When Mg10AuBi4 (space group I4/m) is calculated with r²SCAN+rVV10, the colour CIELAB (L*) is 76, the colour CIELAB (a*) is -4, the colour CIELAB (b*) is 7 and the colour CIELAB (C*) is 8.

We ran r2SCAN meta-GGA on Ta7Nb (space group I4/mmm) and found that its colour CIELAB (L*) is 69, its colour CIELAB (a*) is 11, its colour CIELAB (b*) is -4 and its colour CIELAB (C*) is 12.

When Sr2Au3AlSn4 (space group P-4m2) is calculated with r2SCAN meta-GGA, the colour CIELAB (L*) is 78, the colour CIELAB (a*) is -1, the colour CIELAB (b*) is 0.00 and the colour CIELAB (C*) is 1.

We ran r2SCAN meta-GGA on CuSnAs₂ (space group I4̄2d) and found that its colour CIELAB (L*) is 61, its colour CIELAB (a*) is 2, its colour CIELAB (b*) is -5 and its colour CIELAB (C*) is 6.

When Sr₂ScSnO₆ (space group Fm3̄m) is calculated with r2SCAN meta-GGA, the colour CIELAB (L*) is 26, the colour CIELAB (a*) is -3, the colour CIELAB (b*) is -10 and the colour CIELAB (C*) is 11.

We ran r2SCAN meta-GGA on Hf₂TiNiCu₂Al₃ (space group Amm2) and found that its colour CIELAB (L*) is 78, its colour CIELAB (a*) is 0.00, its colour CIELAB (b*) is 3 and its colour CIELAB (C*) is 3.

We ran r2SCAN meta-GGA on Zr2In3 (space group P4/m) and found that its colour CIELAB (L*) is 76, its colour CIELAB (a*) is 0.00, its colour CIELAB (b*) is -1 and its colour CIELAB (C*) is 1.

When MoGa₅ (space group R3̄c) is calculated with r2SCAN meta-GGA, the colour CIELAB (L*) is 78, the colour CIELAB (a*) is 0.00, the colour CIELAB (b*) is -2 and the colour CIELAB (C*) is 2.

When Zr₄Ni₃Pt (space group Pmm2) is calculated with r2SCAN meta-GGA, the colour CIELAB (L*) is 78, the colour CIELAB (a*) is 0.00, the colour CIELAB (b*) is 2 and the colour CIELAB (C*) is 2.

We ran r2SCAN meta-GGA on Sr₂Pd₃CuGe₄ (space group P4̄m2) and found that its colour CIELAB (L*) is 85, its colour CIELAB (a*) is -4, its colour CIELAB (b*) is 20 and its colour CIELAB (C*) is 20.

When BaLaAu₄ (space group I4̄m2) is calculated with r2SCAN meta-GGA, the colour CIELAB (L*) is 76, the colour CIELAB (a*) is -2, the colour CIELAB (b*) is 5 and the colour CIELAB (C*) is 5.

When YScPd4Zn2 (space group R-3m) is calculated with r2SCAN meta-GGA, the colour CIELAB (L*) is 74, the colour CIELAB (a*) is 0.00, the colour CIELAB (b*) is 12 and the colour CIELAB (C*) is 12.

When RuInSn (space group P4/nmm) is calculated with r2SCAN meta-GGA, the colour CIELAB (L*) is 70, the colour CIELAB (a*) is 3, the colour CIELAB (b*) is -4 and the colour CIELAB (C*) is 5.

When In₄GaBi (space group Immm) is calculated with r2SCAN meta-GGA, the colour CIELAB (L*) is 92, the colour CIELAB (a*) is 0.00, the colour CIELAB (b*) is -1 and the colour CIELAB (C*) is 1.

We ran r2SCAN meta-GGA on LaMg₂Al₂ (space group I4/mmm) and found that its colour CIELAB (L*) is 81, its colour CIELAB (a*) is 2, its colour CIELAB (b*) is -2 and its colour CIELAB (C*) is 2.

We ran r2SCAN meta-GGA on Cs₃NaPb₂F₉ (space group P3̄m1) and found that its colour CIELAB (L*) is 25, its colour CIELAB (a*) is 11, its colour CIELAB (b*) is -8 and its colour CIELAB (C*) is 14.

We ran r2SCAN meta-GGA on Y₂Rh₃Cu (space group R3̄m) and found that its colour CIELAB (L*) is 80, its colour CIELAB (a*) is -2, its colour CIELAB (b*) is -1 and its colour CIELAB (C*) is 2.

When Ba2Pt3AuSi4 (space group P-4m2) is calculated with r2SCAN meta-GGA, the colour CIELAB (L*) is 81, the colour CIELAB (a*) is -3, the colour CIELAB (b*) is 13 and the colour CIELAB (C*) is 14.

When La₂IrZn₃ (space group Cm) is calculated with r2SCAN meta-GGA, the colour CIELAB (L*) is 78, the colour CIELAB (a*) is 4, the colour CIELAB (b*) is 0.00 and the colour CIELAB (C*) is 4.

When Sr₃Pd₆As₄P₂ (space group Immm) is calculated with r2SCAN meta-GGA, the colour CIELAB (L*) is 73, the colour CIELAB (a*) is 6, the colour CIELAB (b*) is 4 and the colour CIELAB (C*) is 8.

When Ca₂Rh₂GaSn₃ (space group Cm) is calculated with r2SCAN meta-GGA, the colour CIELAB (L*) is 73, the colour CIELAB (a*) is 0.00, the colour CIELAB (b*) is 3 and the colour CIELAB (C*) is 3.

When ordered CaIn₁.₅Ga₀.₅ (space group Pmm2) is calculated with r2SCAN meta-GGA, the colour CIELAB (L*) is 85, the colour CIELAB (a*) is 1, the colour CIELAB (b*) is 11 and the colour CIELAB (C*) is 11.

We ran r2SCAN meta-GGA on SrBiO₃ (space group R3̄) and found that its colour CIELAB (L*) is 46, its colour CIELAB (a*) is -7, its colour CIELAB (b*) is 0.00 and its colour CIELAB (C*) is 7.

When Mg3Pd4In4 (space group Immm) is calculated with r2SCAN meta-GGA, the colour CIELAB (L*) is 87, the colour CIELAB (a*) is 0.00, the colour CIELAB (b*) is 4 and the colour CIELAB (C*) is 4.